DFT results

1. monoclinic FO₃SeY (space group No. 11), F interstitial (Fᵢ), in the growth that favours it most: r2SCAN with HSE06 band edges E_form at the VBM (q = 0) 1.49 eV, E_form at the VBM (q = -1) 2.76 eV
2. defect chalcopyrite Al₂CdTe₄, vacancy on the Al sublattice (VAl), site 2b at 0 0 0.5, in the growth that favours it most: r2SCAN+rVV10 with HSE06 band edges (remark: further charges may be stable) E_form at the VBM (q = -3) 5.90 eV
3. orthorhombic Cl₂O₂U (space group No. 62), O-site N (NO), site 4c at 0.33 0.25 0.29, in equilibrium with the phases into which the crystal would decompose: r2SCAN with HSE06 band edges (remark: further charges may be stable) E_form at the VBM (q = +3) 2.65 eV, E_form at the VBM (q = +2) 2.86 eV, E_form at the VBM (q = +1) 3.90 eV, E_form at the VBM (q = 0) 4.80 eV, E_form at the VBM (q = -1) 5.86 eV
4. perovskite LaO₃Sc, Sc-site Mg (MgSc), in the growth that favours it most: r2SCAN with HSE06 band edges E_form at the VBM (q = +1) 1.08 eV, E_form at the VBM (q = 0) 1.63 eV, E_form at the VBM (q = -1) 2.19 eV
5. RTP (O₅PRbTi), vacancy on the O sublattice (VO), site 4a at 0.22 0.55 0.68, in the growth that favours it most: r2SCAN with HSE06 band edges (remark: further charges may be stable) E_form at the VBM (q = +2) -6.06 eV, E_form at the VBM (q = +1) -2.45 eV
6. tetragonal FNa₅O₁₆Pr₄Si₄ (space group No. 82), Si-site P (PSi), in the growth that favours it most: r2SCAN with HSE06 band edges E_form at the VBM (q = +1) -3.62 eV, E_form at the VBM (q = -1) 6.86 eV
7. kappa-Al₂O₃, Al-site Mg (MgAl), site 4a at 0.18 0.66 0.01, in the growth that favours it most: r2SCAN with HSE06 band edges (remark: further charges may be stable) E_form at the VBM (q = 0) 1.42 eV, E_form at the VBM (q = -1) 3.37 eV
8. trigonal Bi₄In₂S₉ (space group No. 165), In-site Mg (MgIn), in the growth that favours it most: r2SCAN+rVV10 with HSE06 band edges E_form at the VBM (q = +1) 1.05 eV, E_form at the VBM (q = 0) 0.59 eV, E_form at the VBM (q = -1) 0.59 eV
9. thortveitite-type In₂O₇Si₂, In interstitial (Inᵢ), in the growth that favours it most: r2SCAN with HSE06 band edges (remark: further charges may be stable) E_form at the VBM (q = +3) -5.67 eV, E_form at the VBM (q = +2) -2.54 eV
10. HgCdTeSe (space group R3m), V on Cd's site, in the growth that favours it most: r2SCAN+rVV10 with HSE06 band edges (remark: further charges may be stable) E_form at the VBM (q = +1) 0.91 eV, E_form at the VBM (q = 0) 1.27 eV
11. CaSc2S4 (space group Pnma), F on S's site, site 4c at 0.47 0.25 0.28, in the growth that favours it most: r2SCAN with HSE06 band edges E_form at the VBM (q = +1) -1.05 eV, E_form at the VBM (q = 0) 1.19 eV
12. tetragonal AgCd₂InSe₄ (space group No. 121), Cd on the Ag site (CdAg), in the growth that favours it most: r2SCAN+rVV10 with HSE06 band edges E_form at the VBM (q = +1) -0.72 eV, E_form at the VBM (q = 0) 0.46 eV
13. cubic AlP, P on the Al site (PAl), in the growth that favours it most: r2SCAN with HSE06 band edges E_form at the VBM (q = +2) -0.86 eV, E_form at the VBM (q = +1) 0.32 eV, E_form at the VBM (q = 0) 1.97 eV, E_form at the VBM (q = -1) 4.26 eV, E_form at the VBM (q = -2) 7.05 eV
14. triclinic K₂Zn(H₂P₂O₇)₂·2H₂O (space group No. 2), Zn-site Li (LiZn), in the growth that favours it most: r2SCAN with HSE06 band edges E_form at the VBM (q = +1) 1.43 eV, E_form at the VBM (q = 0) 1.68 eV, E_form at the VBM (q = -1) 3.90 eV
15. β-Ga₂O₃, Ga-site Pb (PbGa), site 4i at 0.34 0 0.19, in the growth that favours it most: r2SCAN with HSE06 band edges E_form at the VBM (q = 0) 2.34 eV, E_form at the VBM (q = -1) 5.72 eV
16. Cs2LiScCl6 (space group R-3m), Zr on Sc's site, site 3b at 0 0 0.5, in the growth that favours it most: r2SCAN+rVV10 with HSE06 band edges (remark: further charges may be stable) E_form at the VBM (q = +1) -3.82 eV, E_form at the VBM (q = 0) 0.20 eV
17. orthorhombic CaGa₂O₄ (space group No. 33), O-site F (FO), site 4a at 0.09 0.13 0.52, in the growth that favours it most: r2SCAN with HSE06 band edges E_form at the VBM (q = +1) -2.33 eV, E_form at the VBM (q = -1) 6.06 eV
18. Li3BO3 (space group P21/c), F on O's site, site 4e at 0.47 0.14 0.4, in the growth that favours it most: r2SCAN with HSE06 band edges E_form at the VBM (q = +1) -2.28 eV, E_form at the VBM (q = 0) 2.92 eV, E_form at the VBM (q = -1) 7.93 eV
19. chalcopyrite MgP₂Si (space group No. 122), P-site O (OP), in the growth that favours it most: r2SCAN with HSE06 band edges E_form at the VBM (q = +1) 1.23 eV, E_form at the VBM (q = 0) 2.20 eV, E_form at the VBM (q = -1) 3.87 eV
20. monoclinic B₂O₆TiZn (space group No. 14), B-site Si (SiB), in the growth that favours it most: r2SCAN with HSE06 band edges (remark: further charges may be stable) E_form at the VBM (q = +1) -2.34 eV, E_form at the VBM (q = 0) 0.99 eV
21. orthorhombic Ag₂BrNO₃ (space group No. 62), O-site S (SO), site 8d at 0.07 0.04 0.62, in equilibrium with the phases into which the crystal would decompose: r2SCAN with HSE06 band edges (remark: further charges may be stable; By its imaginary polar vibration the perfect crystal would distort at 0 K, and these numbers are for the undistorted form) E_form at the VBM (q = 0) 7.19 eV
22. trigonal AlO₆SbSn (space group No. 163), Sb-site Si (SiSb), in the growth that favours it most: r2SCAN with HSE06 band edges (remark: further charges may be stable) E_form at the VBM (q = 0) 2.18 eV, E_form at the VBM (q = -1) 3.86 eV
23. tetragonal O₆Pb₂TiZr (space group No. 99), vacancy on the Ti sublattice (VTi), in the growth that favours it most: r2SCAN with HSE06 band edges (remark: further charges may be stable) E_form at the VBM (q = +4) 3.09 eV, E_form at the VBM (q = +3) 3.65 eV, E_form at the VBM (q = +2) 4.20 eV, E_form at the VBM (q = +1) 4.64 eV, E_form at the VBM (q = 0) 5.19 eV, E_form at the VBM (q = -1) 6.05 eV
24. cubic HgRh₂Se₄ (space group No. 227), vacancy on the Hg sublattice (VHg), in the growth that favours it most: r2SCAN with HSE06 band edges (remark: further charges may be stable) E_form at the VBM (q = -1) 1.59 eV, E_form at the VBM (q = -2) 2.19 eV